When the Cu interstitial in a-HfO2 (site average) is calculated with DFT-HSE06 (remark: this method failed its lab check; a learned potential made the glass), the (-/0) acceptor level above the valence band is 4.11 eV, the (-/0) acceptor level below the conduction band is 1.51 eV, the (-/+) transition level above the valence band is 4.47 eV and the (-/+) transition level below the conduction band is 1.14 eV.
When the H interstitial in tetragonal AuLaO [P4/nmm] is calculated with r²SCAN with HSE06 band edges (remark: The perfect crystal gains by a distortion that a defect or a carrier set off in another calculation, so it is probably unstable at 0 K, and these numbers are for the undistorted form), the (0/+) donor level above the valence band is 0.37 eV and the (0/+) donor level below the conduction band is 0.01 eV.